Computed values

Q: What does r2SCAN give for Ca6Sn2P in P-62m?
A: The cell volume V is 267.7 Å³, the number of formula units Z is 1 and the volume per atom is 29.74 Å³.

Q: What does MACE-MPA-0 (machine-learned potential) give for Hg4S2SeTe in P3m1?
A: The unit-cell volume is 245.1 Å³, the number of formula units Z is 1 and the volume per atom is 30.63 Å³.

Task: estimate the HSE06 result for LaFeGe3 in I4mm.
Answer: conventional cell volume (10 atoms) 185.1 Å³ and volume per atom 18.51 Å³

Task: estimate the AM05 result for CaTaO2N (calcium tantalum oxynitride) in Pmc21, no. 26.
Answer: volume of the unit cell 243.2 Å³ and number of formula units Z 4